DFT results

crystal & space group & case & functional & remark & result \\
\hline
rhombohedral ordered LiHg$_{0.5}$Zn$_{0.5}$F$_{3}$ & R3, no. 146 & - & r²SCAN & - & heat of formation -2.50 eV atom⁻¹ \\
tetragonal AgCuHgSiS$_{4}$ & I-4, no. 82 & selenium dopant on a sulfur site (Se$_\text{S}$), substituted fraction x = 1/16 & r2SCAN+D3(BJ) & doubtful: it includes the strain energy of another functional's geometry & ΔE$_{sub}$ 0.43 eV \\
tetragonal ordered Al$_{0.5}$Ga$_{0.5}$Te & P4/nmm, no. 129 & biaxially strained by -1.5% in the (001) plane, cell otherwise fixed & HSE & - & total energy per atom referenced to zero strain 4.573 meV atom⁻¹; ⟨σ$_{∥}$⟩ (tension positive) -2.261 GPa \\
tetragonal intermetallic Sr$_{4}$SnBi & P4/mmm, no. 123 & - & r²SCAN & - & elastic constant C$_{11}$ 47.5 GPa; elastic constant C$_{12}$ 22.4 GPa; elastic constant C$_{13}$ 11.3 GPa; elastic constant C$_{33}$ 57.8 GPa; elastic constant C$_{44}$ 12.2 GPa; elastic constant C$_{66}$ 23.7 GPa \\
trigonal Sr$_{2}$SeAt$_{2}$ & P-3m1, no. 164 & - & r2SCAN+rVV10 & - & n-type DOS effective mass 1.4 mₑ; effective density of states in the conduction band at 300 K 4.3e+19 per cm³; energy of the next conduction band above the lowest one 1.74 eV; hole mass 1.3 mₑ; m$_{dh}$* 2.1 mₑ; N$_{V}$ (300 K) 7.6e+19 per cm³ \\
BaRu4P12 & Im-3 & - & r²SCAN & - & real part of the dielectric constant at a wavelength of 633 nm 13; dielectric loss factor ε″ at 633 nm wavelength 3.6 \\
cubic intermetallic La$_{3}$Rh$_{4}$Ga$_{4}$ & I-43m, no. 217 & - & r²SCAN & - & reflectance at 450 nm 50 %; reflectance at 550 nm 49 %; reflectance at 633 nm 45 %; reflectance at 650 nm 46 % \\
tetragonal intermetallic Pd$_{3}$CuAu$_{12}$ & P4/mmm, no. 123 & - & r²SCAN & - & interband imaginary permittivity ε″ at 3 eV 10; interband imaginary permittivity ε″ at 5 eV 5.1 \\